CsCuS (space group Cmcm)
functional: r2SCAN+rVV10
rms displacement at 298 K (S, a): 0.205 Å
rms displacement at 298 K (S, b): 0.145 Å
rms displacement at 298 K (S, c): 0.146 Å

Li2WO3(TeO3) (space group P21/c, monoclinic)
functional: r²SCAN
rms displacement at 298 K (Te, a): 0.073 Å
rms displacement at 298 K (Te, b): 0.084 Å
rms displacement at 298 K (Te, c): 0.080 Å
rms displacement at 298 K (O, a): 0.098 Å
rms displacement at 298 K (O, b): 0.105 Å
rms displacement at 298 K (O, c): 0.102 Å

ordered BaTe0.2Se0.8 (space group Immm, orthorhombic)
functional: r2SCAN+rVV10
rms displacement at 298 K (Se, a): 0.106 Å
rms displacement at 298 K (Se, b): 0.113 Å
rms displacement at 298 K (Se, c): 0.108 Å

BaH2TeO2F4 (space group Pmn21, orthorhombic)
functional: r²SCAN
rms displacement at 298 K (Ba, a): 0.122 Å
rms displacement at 298 K (Ba, b): 0.111 Å
rms displacement at 298 K (Ba, c): 0.123 Å
rms displacement at 298 K (H, a): 0.173 Å
rms displacement at 298 K (H, b): 0.204 Å
rms displacement at 298 K (H, c): 0.177 Å

Ca3Mn(SO4)2(OH)6·3H2O (space group P63/mmc)
functional: r2SCAN+U
rms displacement at 298 K (Ca, c): 0.085 Å
rms displacement at 298 K (Ca, perpendicular to c): 0.096 Å
rms displacement at 298 K (Mn, c): 0.063 Å
rms displacement at 298 K (Mn, perpendicular to c): 0.079 Å
rms displacement at 298 K (H, c): 0.157 Å
rms displacement at 298 K (H, perpendicular to c): 0.178 Å

vanadium copper antimonide (V2Cu3Sb4) (space group P63/mmc, hexagonal)
functional: r²SCAN
rms displacement at 298 K (V, c): 0.071 Å
rms displacement at 298 K (V, perpendicular to c): 0.067 Å
rms displacement at 298 K (Cu, c): 0.107 Å
rms displacement at 298 K (Cu, perpendicular to c): 0.127 Å
rms displacement at 298 K (Sb, c): 0.087 Å
rms displacement at 298 K (Sb, perpendicular to c): 0.083 Å

tantalum selenide (Ta3Se4) (space group P63/m, hexagonal)
functional: r²SCAN
rms displacement at 298 K (Ta, c): 0.071 Å
rms displacement at 298 K (Ta, perpendicular to c): 0.066 Å
rms displacement at 298 K (Se, c): 0.068 Å
rms displacement at 298 K (Se, perpendicular to c): 0.075 Å

BaMg2Sb2 (space group I4/mmm)
functional: r2SCAN+rVV10
rms displacement at 298 K (Ba, c): 0.150 Å
rms displacement at 298 K (Ba, perpendicular to c): 0.135 Å
rms displacement at 298 K (Mg, c): 0.129 Å
rms displacement at 298 K (Mg, perpendicular to c): 0.109 Å
rms displacement at 298 K (Sb, c): 0.105 Å
rms displacement at 298 K (Sb, perpendicular to c): 0.112 Å

H-type La2Si2O7
functional: r²SCAN
rms displacement at 298 K (La, a): 0.076 Å
rms displacement at 298 K (La, b): 0.081 Å
rms displacement at 298 K (La, c): 0.073 Å
rms displacement at 298 K (Si, a): 0.069 Å
rms displacement at 298 K (Si, b): 0.070 Å
rms displacement at 298 K (Si, c): 0.067 Å

SnTe (space group Pnma)
functional: r2SCAN+rVV10
rms displacement at 298 K (Sn, a): 0.150 Å
rms displacement at 298 K (Sn, b): 0.140 Å
rms displacement at 298 K (Sn, c): 0.147 Å
rms displacement at 298 K (Te, a): 0.136 Å
rms displacement at 298 K (Te, b): 0.122 Å
rms displacement at 298 K (Te, c): 0.131 Å

KBaB5O9 (space group P21/c, monoclinic)
functional: r²SCAN
rms displacement at 298 K (B, a): 0.079 Å
rms displacement at 298 K (B, b): 0.097 Å
rms displacement at 298 K (B, c): 0.092 Å
rms displacement at 298 K (O, a): 0.090 Å
rms displacement at 298 K (O, b): 0.119 Å
rms displacement at 298 K (O, c): 0.103 Å

Rb3BAs2 (space group C2/c)
functional: r2SCAN+rVV10
rms displacement at 298 K (Rb, a): 0.188 Å
rms displacement at 298 K (Rb, b): 0.168 Å
rms displacement at 298 K (Rb, c): 0.175 Å
rms displacement at 298 K (B, a): 0.138 Å
rms displacement at 298 K (B, b): 0.140 Å
rms displacement at 298 K (B, c): 0.135 Å

potassium lithium hafnium fluoride (KLiHfF6) (space group P-31c, trigonal)
functional: r²SCAN
rms displacement at 298 K (F, c): 0.182 Å
rms displacement at 298 K (F, perpendicular to c): 0.163 Å

GaGeTe (space group R-3m, rhombohedral)
functional: r2SCAN+rVV10
rms displacement at 298 K (Ga, c): 0.121 Å
rms displacement at 298 K (Ga, perpendicular to c): 0.116 Å
rms displacement at 298 K (Ge, c): 0.116 Å
rms displacement at 298 K (Ge, perpendicular to c): 0.108 Å
rms displacement at 298 K (Te, c): 0.127 Å
rms displacement at 298 K (Te, perpendicular to c): 0.109 Å

calcium indium arsenide (Ca3In2As4) (space group Pnnm, orthorhombic)
functional: r2SCAN+rVV10
rms displacement at 298 K (Ca, a): 0.132 Å
rms displacement at 298 K (Ca, b): 0.100 Å
rms displacement at 298 K (Ca, c): 0.097 Å
rms displacement at 298 K (In, a): 0.101 Å
rms displacement at 298 K (In, b): 0.092 Å
rms displacement at 298 K (In, c): 0.096 Å

orthorhombic inverse perovskite Sr3SiO
functional: r2SCAN+rVV10
rms displacement at 298 K (O, a): 0.090 Å
rms displacement at 298 K (O, b): 0.090 Å
rms displacement at 298 K (O, c): 0.091 Å

Tl2Ti(IO3)6 (space group R-3, rhombohedral)
functional: r²SCAN
rms displacement at 298 K (O, c): 0.135 Å
rms displacement at 298 K (O, perpendicular to c): 0.135 Å

K2Mn(SO4)2·2H2O (space group P-1, triclinic)
functional: r2SCAN+U
rms displacement at 298 K (H, a): 0.195 Å
rms displacement at 298 K (H, b): 0.174 Å
rms displacement at 298 K (H, c): 0.190 Å
rms displacement at 298 K (S, a): 0.106 Å
rms displacement at 298 K (S, b): 0.114 Å
rms displacement at 298 K (S, c): 0.098 Å

LiSrSbS3 (space group P21/c)
functional: r²SCAN
rms displacement at 298 K (Li, a): 0.179 Å
rms displacement at 298 K (Li, b): 0.160 Å
rms displacement at 298 K (Li, c): 0.172 Å
rms displacement at 298 K (Sr, a): 0.111 Å
rms displacement at 298 K (Sr, b): 0.117 Å
rms displacement at 298 K (Sr, c): 0.121 Å

bismuth aluminum sulfide (BiAlS3) (space group P21/c, monoclinic)
functional: r2SCAN+rVV10
rms displacement at 298 K (S, a): 0.108 Å
rms displacement at 298 K (S, b): 0.099 Å
rms displacement at 298 K (S, c): 0.133 Å

monoclinic CsHSO4
functional: r²SCAN
rms displacement at 298 K (Cs, a): 0.152 Å
rms displacement at 298 K (Cs, b): 0.169 Å
rms displacement at 298 K (Cs, c): 0.167 Å
rms displacement at 298 K (H, a): 0.190 Å
rms displacement at 298 K (H, b): 0.210 Å
rms displacement at 298 K (H, c): 0.192 Å

yttrium indium titanium sulfide (Y3In3TiS8) (space group R-3m, rhombohedral)
functional: r2SCAN+rVV10
rms displacement at 298 K (S, c): 0.107 Å
rms displacement at 298 K (S, perpendicular to c): 0.095 Å

neodymium magnesium tin oxide (Nd2MgSnO6) (space group P21/c, monoclinic)
functional: r²SCAN
rms displacement at 298 K (Nd, a): 0.069 Å
rms displacement at 298 K (Nd, b): 0.067 Å
rms displacement at 298 K (Nd, c): 0.069 Å
rms displacement at 298 K (Mg, a): 0.069 Å
rms displacement at 298 K (Mg, b): 0.070 Å
rms displacement at 298 K (Mg, c): 0.067 Å

potassium yttrium fluoride (K2YF5) (space group Pnma, orthorhombic)
functional: r²SCAN
rms displacement at 298 K (F, a): 0.129 Å
rms displacement at 298 K (F, b): 0.117 Å
rms displacement at 298 K (F, c): 0.122 Å

calcium zinc phosphide (Ca2ZnP2) (space group Cmc21, orthorhombic)
functional: r²SCAN
rms displacement at 298 K (P, a): 0.079 Å
rms displacement at 298 K (P, b): 0.088 Å
rms displacement at 298 K (P, c): 0.097 Å

La2OSeF2 (space group R-3m)
functional: r²SCAN
rms displacement at 298 K (La, c): 0.075 Å
rms displacement at 298 K (La, perpendicular to c): 0.072 Å
rms displacement at 298 K (O, c): 0.084 Å
rms displacement at 298 K (O, perpendicular to c): 0.093 Å
rms displacement at 298 K (Se, c): 0.078 Å
rms displacement at 298 K (Se, perpendicular to c): 0.089 Å

strontium gallium oxide (Sr5Ga6O14) (space group P21/c, monoclinic)
functional: r²SCAN
rms displacement at 298 K (O, a): 0.105 Å
rms displacement at 298 K (O, b): 0.100 Å
rms displacement at 298 K (O, c): 0.087 Å

Ba2InO3Cl (space group P4/nmm, tetragonal)
functional: r²SCAN
rms displacement at 298 K (Cl, c): 0.119 Å
rms displacement at 298 K (Cl, perpendicular to c): 0.108 Å

TiGeMoO6 (space group P-31c, trigonal)
functional: r2SCAN+U
rms displacement at 298 K (O, c): 0.070 Å
rms displacement at 298 K (O, perpendicular to c): 0.071 Å

barium lutetium oxide (Ba2Lu2O5) (space group Ima2, orthorhombic)
functional: r²SCAN
rms displacement at 298 K (O, a): 0.098 Å
rms displacement at 298 K (O, b): 0.096 Å
rms displacement at 298 K (O, c): 0.112 Å

barium yttrium manganese oxide (Ba5Y8Mn4O21) (space group I4/m, tetragonal)
functional: r2SCAN+U
rms displacement at 298 K (Ba, c): 0.085 Å
rms displacement at 298 K (Ba, perpendicular to c): 0.088 Å
rms displacement at 298 K (Y, c): 0.064 Å
rms displacement at 298 K (Y, perpendicular to c): 0.065 Å
rms displacement at 298 K (Mn, c): 0.070 Å
rms displacement at 298 K (Mn, perpendicular to c): 0.073 Å

Ba2GeO4 (space group P21/m, monoclinic)
functional: r²SCAN
rms displacement at 298 K (O, a): 0.123 Å
rms displacement at 298 K (O, b): 0.161 Å
rms displacement at 298 K (O, c): 0.122 Å